DFT results

r²SCAN+rVV10 gives C8H5F3N2O [P-1] a Bader partial charge averaged over C sites of 0.62 e, a Bader partial charge averaged over H sites of 0.18 e, a Bader partial charge averaged over O sites of -1.23 e, a Bader partial charge averaged over N sites of -1.31 e and a Bader partial charge averaged over F sites of -0.67 e.

r2SCAN meta-GGA predicts that NbRu5Al4 [P4/mmm] has a density of states N(E) averaged over approximately EF ± 0.2 eV of 0.571 states/eV per atom, a polycrystalline shear modulus in the Voigt-Reuss-Hill approximation of 117.3 GPa, an E_Hill of 299.6 GPa, an elastic tensor component C11 of 372.9 GPa, an elastic tensor component C12 of 147.3 GPa and an elastic tensor component C13 of 147.9 GPa.

r²SCAN+rVV10 gives orthorhombic Ag2Te2Se5 [Ima2] a shortest Te–Se bond length of 2.48 Å and a shortest Ag–Se bond length of 2.58 Å.

GW (G0W0 from PBE) predicts that NaBaTiBiO6 [F-43m] (-1% biaxial strain in the (001) plane) has a calculated direct gap Eg,dir of 2.617 eV.

rev-vdW-DF2 gives monoclinic disulfur dinitride [P21/c] a magnetic moment of 0.00 μB/atom.

r2SCAN meta-GGA gives the Pt 4f core level of cubic PtBaSi [P213] (reference: platinum, in space group 225) a core-level binding energy referenced to the Fermi level of 72.05 eV, a chemical shift of the core level of 0.98 eV, an initial-state contribution to the core-level shift of 0.10 eV and a BE shift due to core-hole screening of 0.88 eV.

HSE06 hybrid DFT predicts that Ta2Co2GeSi [Pmc21] has a cell volume per atom of 13.3 Å³ per atom.

r2SCAN meta-GGA gives SnNb3O6 [P63/mcm] a magnetic moment of 0.00 μB/atom.

DFT (PBEsol) predicts that A15 vanadium-gallium (remark: without LO-TO splitting) has a highest optical phonon frequency at Γ of 264 1/cm.

r2SCAN meta-GGA predicts that Ti3Rh4Cu [R-3m] has a ρλ along the worst axis of 22.7 ×10⁻¹⁶ Ω m².

r²SCAN+U gives trigonal FeRbTeO6 [P312] a Curie temp. of 3.7 K, a molecular-field ordering temperature of 7.8 K, a Curie–Weiss temperature of 7.8 K and a magnon bandwidth of 2.0 meV.

r2SCAN meta-GGA gives monoclinic W2SmTlO8 [C2/c] a main component Vzz of the EFG tensor at Tl of -2.38 ×10²¹ V/m², an electric field gradient asymmetry η at the thallium nucleus of 0.52, a main component Vzz of the EFG tensor at W of 30.7 ×10²¹ V/m² and an electric field gradient asymmetry η at the tungsten nucleus of 0.83.

r2SCAN meta-GGA predicts that YCu [Pm-3m] has an electron-phonon resistivity at 300 K of 19.0 μΩ cm.

HSE06 hybrid DFT predicts that a Se_S center in hexagonal titanium(II) sulfide [P63/mmc] (12.5% Se substitution) has a density of states N(E) averaged over approximately EF ± 0.4 eV of 0.384 states/eV per atom.

HSE06 hybrid DFT predicts that orthorhombic InMg2SbN4 [Pmn21] has a high-frequency dielectric constant of 5.12, a n of 2.26, an optical birefringence of 0.118, an optical reflectivity at photon energies below Eg of 0.150 and an αe of 15.4 Å³ per formula unit.

r2SCAN meta-GGA gives YAlB4 [Cmmm] an yttrium 4d density of states at the Fermi energy per eV per yttrium atom of 0.27, an aluminum 3p density of states at the Fermi energy per eV per aluminum atom of 0.041 and a boron 2p density of states at the Fermi energy per eV per boron atom of 0.075.